Compound; Space group; Theory; Result
W3Mo4; R-3m; optB88-vdW; unit cell volume (hexagonal axes, Z = 3) 343.7 Å³
PNS2; P1; r2SCAN+rVV10; "unit cell volume (Z = 2) 154.3 Å³; volume per atom 19.29 Å³"